crystal  space group  system  theory  remark  result  measured
BeO  No. 176  at 3 GPa  HSE06+BSE  -  binding energy E_bind of the lowest momentum-direct exciton 0.809 eV; photon energy of the first optically allowed exciton resonance 7.610 eV; refractive index n at 589 nm with electron-hole interaction 1.683  BeO (hexagonal, P63mc) at ambient pressure: refractive index 1.719 (293 K); BeO (wurtzite, P63mc) at ambient pressure: exciton binding energy 175 meV
CuFeSc2C  No. 123  -  r2SCAN meta-GGA  -  antiferromagnetic transition temperature 633 K; mean-field ordering temperature 1030 K; speed of the fastest magnons 100 km/s; minimum spin-wave velocity 60 km/s  -
GePO3F  No. 14  -  r2SCAN+rVV10  -  C44 24.7 GPa; C55 26.7 GPa; C66 21.5 GPa; C15 24.2 GPa; C25 6.0 GPa; C35 17.2 GPa  -
corundum-type V2O3  R-3c  -  r2SCAN meta-GGA  the magnetic order is undecided  max. atomic moment 1.37 Bohr magnetons; magnetization 0.00 T  ordered moment 1.2 μB (for V)
SmNa2KI6  No. 146  -  r2SCAN+rVV10  -  m_n* parallel to the (001) plane 7.2 m0; electron effective mass along c 11 m0  -
Zn2BaSi2O7(001)  No. 63  terminated by a half-occupied layer of Zn over 2 O, from the bulk band edges  HSE06 hybrid DFT  -  surface ionization potential (IP) 7.24 eV  -
Ge6SSe3Te2  P3m1  I substituting for Te (site 2 of 2), 1 in 6  r2SCAN meta-GGA  -  ΔE_sub 0.90 eV  -
Ca5V3O12F  P63/m  -  r2SCAN meta-GGA  -  energy above the convex hull 0.0 meV/atom; cohesive energy 6.03 eV per atom; crystallographic density D_x 3.29 g/cm3  -
La2MgNiO6  R-3  Mg on La's site, in the growth that favours it most  r2SCAN with HSE06 band edges  -  formation energy ΔE_f with the Fermi level at the center of the bandgap 2.67 eV  -
C10H18N8NiO2  No. 2  -  r2SCAN+rVV10  -  mean atoms-in-molecules (AIM) basin volume for Ni 13.1 Å³; mean atoms-in-molecules (AIM) basin volume for C 7.6 Å³; mean atoms-in-molecules (AIM) basin volume for O 15.0 Å³; mean atoms-in-molecules (AIM) basin volume for N 12.0 Å³; mean atoms-in-molecules (AIM) basin volume for H 6.0 Å³  -
CuNi2Ba2  No. 166  -  r2SCAN+rVV10  -  average Ba Bader charge 0.67 e; average Ni Bader charge -0.49 e; average Cu Bader charge -0.37 e  -
PtRhMg2  No. 123  -  r2SCAN meta-GGA  -  plasma energy 5.91 eV; rms electron group velocity at E_F 7.96 ×10⁵ m/s; λ × ρ_0 12.5 ×10⁻¹⁶ Ω m²; lowest plasma frequency ω_p 5.40 eV; largest principal value of ω_p 6.15 eV; product of bulk resistivity and mean free path (ρ_0λ) along the optimal axis 11.2 ×10⁻¹⁶ Ω m²  -
vertical phosphorene/Mo0.75W0.25S2 heterostructure of monolayers  -  -  r2SCAN+rVV10  -  interfacial binding energy (E_b) 18.97 meV Å⁻²; d_int 3.433 angstrom; interlayer dipole step -0.015 eV  -
YAuTe2  Cm  -  r2SCAN and r2SCAN+rVV10  -  static ε_r 18.1  -
PtKH2Cl8  No. 2  -  r2SCAN+rVV10  -  energy above the convex hull 68 meV/atom; cohesive energy 2.72 eV per atom; crystallographic density D_x 3.10 g/cm3; formation energy with SOC -0.869 eV per atom  -
Ni2F5  C2/m  -  r2SCAN+U  has imaginary modes  maximum imaginary frequency in the phonon spectrum (given as negative) -355 1/cm  -
K2ZnSbS4H  No. 2  -  r2SCAN meta-GGA  -  ω_LO,max 2651 1/cm  -
Sn2Sr3N2  No. 11  -  r2SCAN+rVV10  -  real part of the dielectric constant at a wavelength of 633 nm 9.9; imaginary part of the dielectric constant at a wavelength of 633 nm 6.9  -
ErOHSe  No. 11  -  DD-RSH-CAM  4f levels left out  calculated DD-RSH-CAM band gap 3.63 eV  -
Al2CrV8  No. 12  -  r2SCAN meta-GGA  -  plasma energy 1.94 eV; rms electron group velocity at E_F 1.79 ×10⁵ m/s; λ × ρ_0 26.0 ×10⁻¹⁶ Ω m²; lowest plasma frequency ω_p 1.24 eV; largest principal value of ω_p 2.46 eV; product of bulk resistivity and mean free path (ρ_0λ) along the optimal axis 16.7 ×10⁻¹⁶ Ω m²  -
rhombohedral LaOF  No. 166  La 3d5/2 core level  HSE06 hybrid DFT  -  binding energy with respect to the top of the valence band 827.26 eV  -
Fe2Mn3O8  No. 31  -  r2SCAN+U shifted to the HSE06 gap  -  calculated absorption threshold measured from the band-gap energy 0.17 eV; lowest photon energy with direct absorption coefficient α_dir ≥ 10 μm⁻¹ 0.68 eV; α at 589 nm (direct transitions only) 16 per μm; ideal solar cell efficiency for a 0.5 μm thick absorber with direct absorption only 11.1 %  -
C16 NiZr2(112)  No. 140  no spin  r2SCAN meta-GGA  -  γ_surf 1.95 J/m^2  -
Ni12Nd2As7  No. 174  -  r2SCAN meta-GGA  -  mean atoms-in-molecules (AIM) basin volume for Nd 17.9 Å³; mean atoms-in-molecules (AIM) basin volume for Ni 11.7 Å³; mean atoms-in-molecules (AIM) basin volume for As 16.6 Å³  -